First-principles data

When cubic NbMn₂Al (space group No. 225) is calculated with DFT-PBEsol, the net magnetic moment per formula unit is 1.98 μB.
When L12 HfAl3 (space group Pm-3m) is calculated with DFT-r2SCAN, the net moment is 0.00 μB per formula unit.
We ran PBE+U on orthorhombic NaFe₂OF₅ (space group No. 44) and found that its magnetic moment is 0.00 μB per formula unit.
When tetragonal Co₃Si (space group No. 139) is calculated with optB86b-vdW (remark: another spin order may be lower), the magnetic moment is 2.41 μB per formula unit.
We ran PBE+U on triclinic FeZnC₂O₆ (space group No. 2) (remark: other calculations of this phase find no net moment) and found that its magnetic moment is 4.0 μB per formula unit.
We ran r2SCAN+D4 on monoclinic GeOF₂ (space group No. 15) and found that its net magnetic moment is 0.00 μB/formula unit.
We ran DFT-r2SCAN on orthorhombic CuGaS₂ (space group No. 29) and found that its net moment is 0.00 μB/formula unit.
When hexagonal GdLaO₃ (space group No. 194) is calculated with DFT-r2SCAN (remark: another spin order may be lower), the net magnetic moment is 7.0 μB per formula unit.
We ran DFT-r2SCAN on trigonal VInBiF₆ (space group No. 143) (remark: another spin order may be lower) and found that its magnetic moment is 3.00 μB per formula unit.
We ran DFT (LDA) on NaCa2N (space group P63/mmc) and found that its magnetic moment per formula unit is 0.00 μB.
We ran r2SCAN+U on rhombohedral MoBO₃ (space group No. 167) and found that its magnetic moment is 0.00 μB per formula unit.
We ran DFT-r2SCAN on orthorhombic ErPtSi (space group No. 62) (remark: 4f moments left out) and found that its total spin moment per formula unit is 0.00 μB.
We ran PBEsol+SOC on CoPt3 (space group P4/nmm) (remark: another spin order may be lower) and found that its magnetic moment is 2.11 μB per formula unit.
We ran DFT-r2SCAN on hexagonal PbZr₃O₂ (space group No. 194) and found that its total spin moment is 0.00 μB per formula unit.
We ran r2SCAN+U on orthorhombic Na₃MnO₄ (space group No. 31) (remark: the magnetic order is undecided) and found that its total magnetic moment is 2.0 μB per formula unit.
We ran DFT-r2SCAN on MnOsF6 (space group P-1) and found that its net moment is 3.00 μB per formula unit.